Computed values

BaP2O6 (P212121) (at 300 K) was studied in r²SCAN, where its third- to second-order force ratio F3/F2 in percent at classical thermal displacements equals 13, its Γ_4ph as a percentage of Γ_total for heat-carrying phonons equals 12 and its wave-like tunneling share of κL in percent equals 14. Mg2RuAl (P4mm, No. 99) was studied in r²SCAN, where its plasma frequency equals 4.71 eV, its rms band velocity at the Fermi level equals 6.70 ×10⁵ m/s, its figure of merit ρ0λ equals 15.3 ×10⁻¹⁶ Ω m², its ħω_p,min equals 4.54 eV, its largest principal plasma frequency equals 5.04 eV and its resistivity scaling figure of merit ρλ for the best axis equals 13.4 ×10⁻¹⁶ Ω m². Within r2SCAN with HSE06 band edges, substitutional promethium on the bismuth site (Pm_Bi) in ErBi2O4Cl (P4/mmm, No. 123) (Δμ at the growth limit of lowest defect ΔHf) is found to have a formation energy (EF = Eg/2) of 0.10 eV. Within r²SCAN, AgMgHg2F8 (P-1, No. 2) is found to have an electron density-of-states effective mass of 24 m₀, an effective conduction band density of states (300 K) of 2.9e+21 cm^-3, a CB1–CB2 separation within the CBM spin channel of 0.88 eV, a mh of 18 m₀, a valence band DOS mass of 14 m₀ and an effective density of states in the valence band at room temperature of 1.4e+21 cm^-3. Ca2CrTaO6 (P2_1/m, No. 11) was studied in r2SCAN+U, where its convex hull distance ΔE_hull equals 27 meV atom⁻¹, its crystal density equals 5.89 g/cm^3 and its heat of formation with spin-orbit effects included equals -3.176 eV atom⁻¹. Within r²SCAN, the delafossite silver indium oxide(01-12) surface is found to have a surface ionization potential (IP) of 5.49 eV. ScMo5 (Cmmm, No. 65) was studied in HSE03+SOC, where its calculated energy gap equals 0.00 eV. AgRuTaO5 (P3, No. 143) was studied in r²SCAN, where its magnetic moment equals 0.25 Bohr magnetons per atom. Within r²SCAN, Rh6PdPt (C2/m) is found to have a bulk resistivity times mean free path along the axis where the product is largest of 5.68 ×10⁻¹⁶ Ω m². Ti2Ir5ZnB2 (P4/mbm, No. 127) was studied in r²SCAN, where its bulk resistivity times mean free path along the axis where the product is largest equals 227 ×10⁻¹⁶ Ω m². Within r²SCAN, a two-dimensional (2D) nanosheet of Sb2SeS2 (biaxial strain ε∥ = +3%) is found to have a conduction band minimum below the vacuum level of 4.46 eV. Within r²SCAN, Tb2BiO2 (I4/mmm, No. 139) is found to have a L* (CIELAB colour) of 68, a CIE 1976 a* coordinate of 28, a CIE b* of 38 and a C* (CIELAB color) of 47.